Formula, Symmetry, Theory, Calculated band-gap energy [eV]
AlCrP2O2N4, No. 26, DFT (r2SCAN), 2.6